CaCd₂ZnSe₄ (R3m) by HSE06 hybrid DFT -> lowest optical phonon at the zone centre (negative if imaginary) 21.59 cm⁻¹
Ti2N (P-3m1), +2.4% shear strain between [11-20] and [1-100] by GFN1-xTB (tight binding) -> lowest optical phonon at the zone centre (negative if imaginary) 172.4 cm⁻¹
InAu₂Sb (Pm), uniaxial strain ε = +0.75% along [010] by DFT (PBEsol) -> lowest optical phonon at the zone centre (negative if imaginary) 38.89 cm⁻¹
BeZnS₂ (P-4m2) by DFT (PBEsol) -> lowest optical phonon at the zone centre (negative if imaginary) 144.2 cm⁻¹, mean electronic relative permittivity 5.749, long-wavelength refractive index (mean over directions) 2.398, birefringence (extraordinary less ordinary index) 0.026
WAlO₄ (Cmmm), +2% biaxial strain parallel to (001) by r2SCAN meta-GGA -> lowest optical phonon at the zone centre (negative if imaginary) 180.4 cm⁻¹
InGa2BSb3P (Cm), +1% biaxial strain in the (010) plane by DFT (PBEsol) -> lowest optical phonon at the zone centre (negative if imaginary) 33.01 cm⁻¹
RbCaSbI₆ (P312) by HISS+SOC -> lowest optical phonon at the zone centre (negative if imaginary) 17.37 cm⁻¹
HgSn4S5 (R-3m) by DFT (PBEsol) (remark: doubtful: differences from other cells or methods may come from unequal k-meshes, smearings or other settings) -> lowest optical phonon at the zone centre (negative if imaginary) 38.14 cm⁻¹
TaAu (Cmme) by DFT (PBEsol) -> lowest optical phonon at the zone centre (negative if imaginary) 45.80 cm⁻¹
MnSnF6 (Fm-3m) by WC (remark: not the ground state) -> lowest optical phonon at the zone centre (negative if imaginary) -38.35 cm⁻¹
Li₂Cd₂PAs (R3m) by DFT (PBEsol) -> lowest optical phonon at the zone centre (negative if imaginary) 58.63 cm⁻¹, mean lattice thermal conductivity at 300 K 4.134 W/(m K), lattice thermal conductivity across the c axis at 300 K 4.169 W/(m K), lattice thermal conductivity along the c axis at 300 K 4.063 W/(m K), mean lattice thermal conductivity at 300 K with a single isotope of each element 4.202 W/(m K)
Nb₂Ni₄Al₃Ge₃ (I4/mmm) by DFT (PBEsol) -> lowest optical phonon at the zone centre (negative if imaginary) 87.36 cm⁻¹
Sc₂PtGa₃ (P3m1) by HSE06 hybrid DFT -> lowest optical phonon at the zone centre (negative if imaginary) 98.76 cm⁻¹
HfPdCuIn (F-43m), +3% biaxial strain in the (110) plane by SevenNet-l3i5 (machine-learned potential) -> lowest optical phonon at the zone centre (negative if imaginary) 59.22 cm⁻¹
Mg₂Cd₅STe₆ (R3m), +1.2% biaxial strain parallel to (0001) by DFT (PBEsol) -> lowest optical phonon at the zone centre (negative if imaginary) 16.78 cm⁻¹
Sc₅Co₄Sn (P4/mmm) by r2SCAN meta-GGA (remark: doubtful: it relaxed to a cell whose proportions differ from the given one's by over 8%) -> lowest optical phonon at the zone centre (negative if imaginary) 61.54 cm⁻¹
RbScSe₂ (R-3m) by DFT (PBEsol) -> lowest optical phonon at the zone centre (negative if imaginary) 77.17 cm⁻¹, mean electronic relative permittivity 6.734, long-wavelength refractive index (mean over directions) 2.595
MgSrF₂ (R-3m) by PET-MAD-S 1.6 (machine-learned potential) -> lowest optical phonon at the zone centre (negative if imaginary) 107.9 cm⁻¹
AgHgAlTe3 (Cm) by r2SCAN meta-GGA -> lowest optical phonon at the zone centre (negative if imaginary) 21.99 cm⁻¹
CaGa2Sb2O7 (R32) by HSE06 hybrid DFT -> lowest optical phonon at the zone centre (negative if imaginary) 42.99 cm⁻¹
MgZn4Se5 (I-4m2) by r2SCAN meta-GGA -> lowest optical phonon at the zone centre (negative if imaginary) 49.14 cm⁻¹, mean electronic relative permittivity 5.893, long-wavelength refractive index (mean over directions) 2.428, birefringence (extraordinary less ordinary index) -0.027
Mn2Fe3 (Fmmm), at 6 GPa by MEAM (force field) -> lowest optical phonon at the zone centre (negative if imaginary) 62.17 cm⁻¹
Pt₃TeSSe₄ (P3m1), biaxially strained by +2% in the (0001) plane, cell otherwise fixed by rVV10 -> lowest optical phonon at the zone centre (negative if imaginary) 24.79 cm⁻¹
BaAuAg (C2/m) by SevenNet-l3i5 (machine-learned potential) -> lowest optical phonon at the zone centre (negative if imaginary) 23.41 cm⁻¹